## Hf2TaAlB8 (P6/mmm)
r2SCAN results
mean Bader basin volume (Hf): 11.5 Å³
mean Bader basin volume (Ta): 11.3 Å³
mean Bader basin volume (Al): 4.3 Å³
mean Bader basin volume (B): 9.2 Å³

## YIr3Ga2 (P6/mmm)
r2SCAN results
states at Fermi level with spin-orbit coupling: 0.57 per eV per atom

## tetragonal manganese indium aluminum telluride (MnInAlTe4) (I-4)
r2SCAN+rVV10 results
isochoric specific heat at 298 K: 0.235 J/(g K)

## tetragonal lanthanum hafnium platinum germanide (La2HfPt4Ge3) (P-4m2)
r2SCAN results
interband ε2 (3 eV): 13
interband ε2 (5 eV): 9.0

## rhombohedral hafnium zirconium vanadium selenide (HfZrVSe6) (R3)
rev-vdW-DF2 results
density of states within about 0.2 eV of the Fermi level: 0.527 states/eV per atom
spin polarisation near the Fermi level: 78.42 %
largest spin moment on one atom: 1.232 μB

## wolframite-type MgMoO4, O-site vacancy (VO), site 4g at 0.28 0.39 0.06
HSE06 results
remark: further charges may be stable
transition level above valence band (+2/+1): 2.79 eV
transition level below conduction band (+2/+1): 1.16 eV
transition level above valence band (+1/0): 3.72 eV
transition level below conduction band (+1/0): 0.22 eV

## tetragonal PtS, Cu at an interstitial site (Cu_i), in the growth that favours it most
r2SCAN with HSE06 band edges results
formation energy with Fermi level in mid gap: 1.23 eV

## MgPd4Sb2 (P4/mmm)
r2SCAN results
mean Bader basin volume (Mg): 5.4 Å³
mean Bader basin volume (Pd): 20.3 Å³
mean Bader basin volume (Sb): 20.4 Å³

## trigonal yttrium gallium germanide (YGaGe) (P3m1), neutral Y-site vacancy (VY), 24-atom cell
PBEsol results
density of states within about 0.4 eV of the Fermi level: 0.297 states/eV per atom

## tetragonal strontium rhodium phosphide (Sr2Rh7P6) (P-421m)
r2SCAN results
states at the Fermi level: 0.47 per eV per atom

## monoclinic Ti-W-Co-Al compound TiWCoAl6 (P2)
PBEsol results
volume: 14.7 Å³ per atom

## cubic cesium lead magnesium iodide (Cs2PbMgI6) (Fm-3m)
r2SCAN+rVV10 results
field gradient Vzz (Cs): 0.00 ×10²¹ V/m²
field gradient Vzz (Pb): 0.00 ×10²¹ V/m²
field gradient Vzz (Mg): 0.00 ×10²¹ V/m²
field gradient Vzz (I): 30.9 ×10²¹ V/m²
field gradient's asymmetry (I): 0.00
quadrupole coupling size (I): 514 MHz

## C7H17EuO11 (P-1)
r2SCAN+rVV10 results
energy above hull: 60 meV/atom
cohesive energy: 4.54 eV/atom
density: 2.31 g/cm³

## rhombohedral yttrium tungsten oxide (Y6WO12) (R-3)
r2SCAN results
energy above hull: 0.0 meV/atom
cohesive energy: 7.14 eV/atom
density: 5.89 g/cm³
formation energy with spin-orbit coupling: -3.624 eV/atom
measured: formation enthalpy -6694 kJ/mol, or -3.6515 eV/atom; Y6WO12 (Fm-3m): density 6000 kg/m³

## Nb5Cr (Cmmm)
OFR2 results
volume: 16.6 Å³ per atom

## triclinic YPSe3S (P-1)
r2SCAN+rVV10 results
shear modulus: 10.2 GPa
Young's modulus: 26.3 GPa
Poisson ratio: 0.29
density: 4.13 g/cm³
hydrostatic bulk modulus: 18.1 GPa
universal anisotropy index: 4.6